Simulation summary

GeAsS [Pnna], electron transport
functional: HSE06+SOC
Seebeck coefficient at 600 K and a carrier concentration of 1e+18 cm⁻³: -652 μV K⁻¹
Seebeck coefficient at 600 K and a carrier concentration of 1e+19 cm⁻³: -454 μV K⁻¹
Seebeck coefficient at 600 K and a carrier concentration of 1e+20 cm⁻³: -263 μV K⁻¹
Seebeck coefficient at 600 K and a carrier concentration of 1e+21 cm⁻³: -99 μV K⁻¹

IrLuSi [Pnma], electron transport
functional: r2SCAN+SOC
remark: The undoped crystal's own electrons and holes change the coefficient by 10 μV/K or more up to 10²¹ per cm³ at 300 K, up to 10²¹ at 600 K and up to 10²¹ at 900 K, and the second set's often at heavier doping and lower temperature too. Those values hang on the overlap, and on giving electrons and holes the same relaxation time. HSE06 gives these bands no gap
Seebeck coefficient at 600 K and a carrier concentration of 1e+18 cm⁻³: -10 μV K⁻¹
Seebeck coefficient at 600 K and a carrier concentration of 1e+19 cm⁻³: -10 μV K⁻¹
Seebeck coefficient at 600 K and a carrier concentration of 1e+20 cm⁻³: -10 μV K⁻¹
Seebeck coefficient at 600 K and a carrier concentration of 1e+21 cm⁻³: -10 μV K⁻¹

Sn₂SrO₃ [Pcca], holes
functional: HSE06+SOC
Seebeck coefficient at 600 K and a carrier concentration of 1e+18 cm⁻³: 698 μV K⁻¹
Seebeck coefficient at 600 K and a carrier concentration of 1e+19 cm⁻³: 500 μV K⁻¹
Seebeck coefficient at 600 K and a carrier concentration of 1e+20 cm⁻³: 307 μV K⁻¹
Seebeck coefficient at 600 K and a carrier concentration of 1e+21 cm⁻³: 139 μV K⁻¹

ZnNa₂S₂ [Ibam], electron transport
functional: r2SCAN+SOC
Seebeck coefficient at 600 K and a carrier concentration of 1e+18 cm⁻³: -418 μV K⁻¹
Seebeck coefficient at 600 K and a carrier concentration of 1e+19 cm⁻³: -227 μV K⁻¹
Seebeck coefficient at 600 K and a carrier concentration of 1e+20 cm⁻³: -78 μV K⁻¹

PtLaSbO₆ [P312], holes
functional: HSE06+SOC
remark: The holes are so heavy that they may hop rather than move in bands, which the calculation assumes
Seebeck coefficient at 600 K and a carrier concentration of 1e+18 cm⁻³: 842 μV K⁻¹
Seebeck coefficient at 600 K and a carrier concentration of 1e+19 cm⁻³: 644 μV K⁻¹
Seebeck coefficient at 600 K and a carrier concentration of 1e+20 cm⁻³: 445 μV K⁻¹
Seebeck coefficient at 600 K and a carrier concentration of 1e+21 cm⁻³: 245 μV K⁻¹

Sn₃Ba₅ [I4/mcm], holes
functional: r2SCAN+SOC
remark: The undoped crystal's own electrons and holes change the coefficient by 10 μV/K or more up to 10²⁰ per cm³ at 300 K, up to 10²⁰ at 600 K and up to 10²¹ at 900 K, and the second set's often at heavier doping and lower temperature too. Those values hang on the overlap, and on giving electrons and holes the same relaxation time. r2SCAN can close a real gap. HSE06 gives these bands no gap
Seebeck coefficient at 600 K and a carrier concentration of 1e+18 cm⁻³: 36 μV K⁻¹
Seebeck coefficient at 600 K and a carrier concentration of 1e+19 cm⁻³: 37 μV K⁻¹
Seebeck coefficient at 600 K and a carrier concentration of 1e+20 cm⁻³: 45 μV K⁻¹
Seebeck coefficient at 600 K and a carrier concentration of 1e+21 cm⁻³: 25 μV K⁻¹

Lu₃BC₃ [Cmcm], holes
functional: r2SCAN+SOC
remark: The undoped crystal's own electrons and holes change the coefficient by 10 μV/K or more up to 10²¹ per cm³ at 300 K, up to 10²¹ at 600 K and up to 10²¹ at 900 K, and the second set's often at heavier doping and lower temperature too. Those values, of which some even have their sign reversed, hang on the overlap, and on giving electrons and holes the same relaxation time. r2SCAN can close a real gap
Seebeck coefficient at 600 K and a carrier concentration of 1e+18 cm⁻³: -6 μV K⁻¹
Seebeck coefficient at 600 K and a carrier concentration of 1e+19 cm⁻³: -6 μV K⁻¹
Seebeck coefficient at 600 K and a carrier concentration of 1e+21 cm⁻³: 3 μV K⁻¹

InLiSiO₄ olivine, holes
functional: HSE06+SOC
Seebeck coefficient at 600 K and a carrier concentration of 1e+18 cm⁻³: 808 μV K⁻¹
Seebeck coefficient at 600 K and a carrier concentration of 1e+19 cm⁻³: 610 μV K⁻¹
Seebeck coefficient at 600 K and a carrier concentration of 1e+20 cm⁻³: 412 μV K⁻¹
Seebeck coefficient at 600 K and a carrier concentration of 1e+21 cm⁻³: 215 μV K⁻¹

BaZnSe₂O₈ [R-3], electron transport
functional: HSE06+SOC
Seebeck coefficient at 600 K and a carrier concentration of 1e+18 cm⁻³: -489 μV K⁻¹
Seebeck coefficient at 600 K and a carrier concentration of 1e+19 cm⁻³: -294 μV K⁻¹
Seebeck coefficient at 600 K and a carrier concentration of 1e+20 cm⁻³: -122 μV K⁻¹

Y₃SbO₇ [Cmcm], holes
functional: r2SCAN+SOC
Seebeck coefficient at 600 K and a carrier concentration of 1e+18 cm⁻³: 668 μV K⁻¹
Seebeck coefficient at 600 K and a carrier concentration of 1e+19 cm⁻³: 470 μV K⁻¹
Seebeck coefficient at 600 K and a carrier concentration of 1e+20 cm⁻³: 276 μV K⁻¹
Seebeck coefficient at 600 K and a carrier concentration of 1e+21 cm⁻³: 110 μV K⁻¹

TmCsS₂ [R-3m], electron transport
functional: hybrid DFT (HSE06)
Seebeck coefficient at 600 K and a carrier concentration of 1e+18 cm⁻³: -595 μV K⁻¹
Seebeck coefficient at 600 K and a carrier concentration of 1e+19 cm⁻³: -398 μV K⁻¹
Seebeck coefficient at 600 K and a carrier concentration of 1e+20 cm⁻³: -208 μV K⁻¹
Seebeck coefficient at 600 K and a carrier concentration of 1e+21 cm⁻³: -67 μV K⁻¹

VAlO₄ [I-4], holes
functional: r2SCAN+SOC
Seebeck coefficient at 600 K and a carrier concentration of 1e+18 cm⁻³: 833 μV K⁻¹
Seebeck coefficient at 600 K and a carrier concentration of 1e+19 cm⁻³: 635 μV K⁻¹
Seebeck coefficient at 600 K and a carrier concentration of 1e+20 cm⁻³: 436 μV K⁻¹
Seebeck coefficient at 600 K and a carrier concentration of 1e+21 cm⁻³: 238 μV K⁻¹

ordered CdSnSb₀.₅As₁.₅ [C2], holes
functional: r2SCAN+SOC
remark: The undoped crystal's own electrons and holes change the coefficient by 10 μV/K or more up to 10¹⁹ per cm³ at 300 K, up to 10¹⁹ at 600 K and up to 10²⁰ at 900 K, and the second set's often at heavier doping and lower temperature too. Those values, of which some even have their sign reversed, hang on the gap, and on giving electrons and holes the same relaxation time. r2SCAN usually makes a gap too narrow. HSE06 gives these bands a gap of 0.11 eV
Seebeck coefficient at 600 K and a carrier concentration of 1e+18 cm⁻³: -44 μV K⁻¹
Seebeck coefficient at 600 K and a carrier concentration of 1e+19 cm⁻³: 120 μV K⁻¹
Seebeck coefficient at 600 K and a carrier concentration of 1e+20 cm⁻³: 166 μV K⁻¹
Seebeck coefficient at 600 K and a carrier concentration of 1e+21 cm⁻³: 69 μV K⁻¹

Ir₂Ca₂Si [C2/c], electron transport
functional: HSE06+SOC
Seebeck coefficient at 600 K and a carrier concentration of 1e+18 cm⁻³: -8 μV K⁻¹
Seebeck coefficient at 600 K and a carrier concentration of 1e+19 cm⁻³: -8 μV K⁻¹
Seebeck coefficient at 600 K and a carrier concentration of 1e+20 cm⁻³: -8 μV K⁻¹
Seebeck coefficient at 600 K and a carrier concentration of 1e+21 cm⁻³: -4 μV K⁻¹

InMgSm [P-62m], electron transport
functional: hybrid DFT (HSE06)
Seebeck coefficient at 600 K and a carrier concentration of 1e+18 cm⁻³: -18 μV K⁻¹
Seebeck coefficient at 600 K and a carrier concentration of 1e+19 cm⁻³: -18 μV K⁻¹
Seebeck coefficient at 600 K and a carrier concentration of 1e+20 cm⁻³: -19 μV K⁻¹
Seebeck coefficient at 600 K and a carrier concentration of 1e+21 cm⁻³: -29 μV K⁻¹

ScLaGeO₅ [C2/c], electron transport
functional: HSE06+SOC
Seebeck coefficient at 600 K and a carrier concentration of 1e+18 cm⁻³: -488 μV K⁻¹
Seebeck coefficient at 600 K and a carrier concentration of 1e+19 cm⁻³: -293 μV K⁻¹
Seebeck coefficient at 600 K and a carrier concentration of 1e+20 cm⁻³: -121 μV K⁻¹

Ta₃LiO₈ [P2₁/c], holes
functional: HSE06+SOC
Seebeck coefficient at 600 K and a carrier concentration of 1e+18 cm⁻³: 749 μV K⁻¹
Seebeck coefficient at 600 K and a carrier concentration of 1e+19 cm⁻³: 551 μV K⁻¹
Seebeck coefficient at 600 K and a carrier concentration of 1e+20 cm⁻³: 354 μV K⁻¹
Seebeck coefficient at 600 K and a carrier concentration of 1e+21 cm⁻³: 167 μV K⁻¹

In₂Te₂S [C2/m], electron transport
functional: r2SCAN+SOC
Seebeck coefficient at 600 K and a carrier concentration of 1e+18 cm⁻³: -561 μV K⁻¹
Seebeck coefficient at 600 K and a carrier concentration of 1e+19 cm⁻³: -365 μV K⁻¹
Seebeck coefficient at 600 K and a carrier concentration of 1e+20 cm⁻³: -188 μV K⁻¹
Seebeck coefficient at 600 K and a carrier concentration of 1e+21 cm⁻³: -75 μV K⁻¹

Sr3Y2O6 [I4/mmm], holes
functional: HSE06+SOC
Seebeck coefficient at 600 K and a carrier concentration of 1e+18 cm⁻³: 643 μV K⁻¹
Seebeck coefficient at 600 K and a carrier concentration of 1e+19 cm⁻³: 445 μV K⁻¹
Seebeck coefficient at 600 K and a carrier concentration of 1e+20 cm⁻³: 250 μV K⁻¹
Seebeck coefficient at 600 K and a carrier concentration of 1e+21 cm⁻³: 112 μV K⁻¹

YbCd2Sb2 [P-3m1], electrons
functional: r2SCAN+SOC
remark: The undoped crystal's own electrons and holes change the coefficient by 10 μV/K or more up to 10²⁰ per cm³ at 300 K, up to 10²⁰ at 600 K and up to 10²¹ at 900 K, and the second set's often at heavier doping and lower temperature too. Those values hang on the overlap, and on giving electrons and holes the same relaxation time. r2SCAN can close a real gap
Seebeck coefficient at 600 K and a carrier concentration of 1e+18 cm⁻³: -69 μV K⁻¹
Seebeck coefficient at 600 K and a carrier concentration of 1e+19 cm⁻³: -69 μV K⁻¹
Seebeck coefficient at 600 K and a carrier concentration of 1e+20 cm⁻³: -68 μV K⁻¹
Seebeck coefficient at 600 K and a carrier concentration of 1e+21 cm⁻³: -55 μV K⁻¹

ZrZn [Pm-3m], holes
functional: r2SCAN+SOC
remark: The undoped crystal's own electrons and holes change the coefficient by 10 μV/K or more up to 10²¹ per cm³ at 300 K, up to 10²¹ at 600 K and up to 10²¹ at 900 K, and the second set's often at heavier doping and lower temperature too. Those values hang on the overlap, and on giving electrons and holes the same relaxation time. HSE06 gives these bands no gap
Seebeck coefficient at 600 K and a carrier concentration of 1e+18 cm⁻³: 14 μV K⁻¹
Seebeck coefficient at 600 K and a carrier concentration of 1e+19 cm⁻³: 14 μV K⁻¹
Seebeck coefficient at 600 K and a carrier concentration of 1e+20 cm⁻³: 20 μV K⁻¹
Seebeck coefficient at 600 K and a carrier concentration of 1e+21 cm⁻³: 51 μV K⁻¹

α-SmB₃O₆, electron transport
functional: hybrid DFT (HSE06)
Seebeck coefficient at 600 K and a carrier concentration of 1e+18 cm⁻³: -768 μV K⁻¹
Seebeck coefficient at 600 K and a carrier concentration of 1e+19 cm⁻³: -569 μV K⁻¹
Seebeck coefficient at 600 K and a carrier concentration of 1e+20 cm⁻³: -371 μV K⁻¹
Seebeck coefficient at 600 K and a carrier concentration of 1e+21 cm⁻³: -172 μV K⁻¹

BiTl₃Cl₆ [P4₂/m], electron transport
functional: HSE06+SOC
Seebeck coefficient at 600 K and a carrier concentration of 1e+18 cm⁻³: -565 μV K⁻¹
Seebeck coefficient at 600 K and a carrier concentration of 1e+19 cm⁻³: -369 μV K⁻¹
Seebeck coefficient at 600 K and a carrier concentration of 1e+20 cm⁻³: -189 μV K⁻¹
Seebeck coefficient at 600 K and a carrier concentration of 1e+21 cm⁻³: -41 μV K⁻¹

ZrCu₂SeS₂ [C2/m], holes
functional: r2SCAN+SOC
remark: The undoped crystal's own electrons and holes change the coefficient by 10 μV/K or more up to 10¹⁸ per cm³ at 600 K and up to 10¹⁹ at 900 K, and the second set's often at heavier doping and lower temperature too. Those values hang on the gap, and on giving electrons and holes the same relaxation time. r2SCAN usually makes a gap too narrow. HSE06 gives these bands a gap of 1.23 eV
Seebeck coefficient at 600 K and a carrier concentration of 1e+18 cm⁻³: 575 μV K⁻¹
Seebeck coefficient at 600 K and a carrier concentration of 1e+19 cm⁻³: 401 μV K⁻¹
Seebeck coefficient at 600 K and a carrier concentration of 1e+20 cm⁻³: 225 μV K⁻¹
Seebeck coefficient at 600 K and a carrier concentration of 1e+21 cm⁻³: 112 μV K⁻¹

HfZr3O8 [I-42m], electrons
functional: HSE06+SOC
Seebeck coefficient at 600 K and a carrier concentration of 1e+18 cm⁻³: -588 μV K⁻¹
Seebeck coefficient at 600 K and a carrier concentration of 1e+19 cm⁻³: -391 μV K⁻¹
Seebeck coefficient at 600 K and a carrier concentration of 1e+20 cm⁻³: -206 μV K⁻¹
Seebeck coefficient at 600 K and a carrier concentration of 1e+21 cm⁻³: -108 μV K⁻¹

ZrLu₂O₅ [Cmcm], holes
functional: r2SCAN+SOC
Seebeck coefficient at 600 K and a carrier concentration of 1e+18 cm⁻³: 741 μV K⁻¹
Seebeck coefficient at 600 K and a carrier concentration of 1e+19 cm⁻³: 543 μV K⁻¹
Seebeck coefficient at 600 K and a carrier concentration of 1e+20 cm⁻³: 346 μV K⁻¹
Seebeck coefficient at 600 K and a carrier concentration of 1e+21 cm⁻³: 156 μV K⁻¹

ZrMgY₂O₆ [P2₁/c], electron transport
functional: HSE06+SOC
Seebeck coefficient at 600 K and a carrier concentration of 1e+18 cm⁻³: -632 μV K⁻¹
Seebeck coefficient at 600 K and a carrier concentration of 1e+19 cm⁻³: -434 μV K⁻¹
Seebeck coefficient at 600 K and a carrier concentration of 1e+20 cm⁻³: -244 μV K⁻¹
Seebeck coefficient at 600 K and a carrier concentration of 1e+21 cm⁻³: -98 μV K⁻¹

Ga₅CuS₈ [P-42m], holes
functional: HSE06+SOC
Seebeck coefficient at 600 K and a carrier concentration of 1e+18 cm⁻³: 745 μV K⁻¹
Seebeck coefficient at 600 K and a carrier concentration of 1e+19 cm⁻³: 546 μV K⁻¹
Seebeck coefficient at 600 K and a carrier concentration of 1e+20 cm⁻³: 348 μV K⁻¹
Seebeck coefficient at 600 K and a carrier concentration of 1e+21 cm⁻³: 154 μV K⁻¹

ScLiCs₂I₆ [P-3m1], holes
functional: r2SCAN+SOC
Seebeck coefficient at 600 K and a carrier concentration of 1e+18 cm⁻³: 707 μV K⁻¹
Seebeck coefficient at 600 K and a carrier concentration of 1e+19 cm⁻³: 509 μV K⁻¹
Seebeck coefficient at 600 K and a carrier concentration of 1e+20 cm⁻³: 315 μV K⁻¹
Seebeck coefficient at 600 K and a carrier concentration of 1e+21 cm⁻³: 144 μV K⁻¹

Y3NbO7 [P-1], electrons
functional: HSE06+SOC
Seebeck coefficient at 600 K and a carrier concentration of 1e+18 cm⁻³: -709 μV K⁻¹
Seebeck coefficient at 600 K and a carrier concentration of 1e+19 cm⁻³: -511 μV K⁻¹
Seebeck coefficient at 600 K and a carrier concentration of 1e+20 cm⁻³: -314 μV K⁻¹
Seebeck coefficient at 600 K and a carrier concentration of 1e+21 cm⁻³: -130 μV K⁻¹

ordered InTe₀.₅Se₀.₅ [P-6m2], holes
functional: HSE06+SOC
Seebeck coefficient at 600 K and a carrier concentration of 1e+18 cm⁻³: 466 μV K⁻¹
Seebeck coefficient at 600 K and a carrier concentration of 1e+19 cm⁻³: 275 μV K⁻¹
Seebeck coefficient at 600 K and a carrier concentration of 1e+20 cm⁻³: 110 μV K⁻¹

Sr3P14 [P21/c], electrons
functional: r2SCAN+SOC
Seebeck coefficient at 600 K and a carrier concentration of 1e+18 cm⁻³: -720 μV K⁻¹
Seebeck coefficient at 600 K and a carrier concentration of 1e+19 cm⁻³: -521 μV K⁻¹
Seebeck coefficient at 600 K and a carrier concentration of 1e+20 cm⁻³: -323 μV K⁻¹
Seebeck coefficient at 600 K and a carrier concentration of 1e+21 cm⁻³: -132 μV K⁻¹